Computed values

Q: What does r²SCAN, for its lowest face give for Zr₁₂SnTa₂W₂O₃₆ in C2?
A: The surface energy γ is 0.43 J/m² and the E_vac − E_VBM for this surface is 7.55 eV.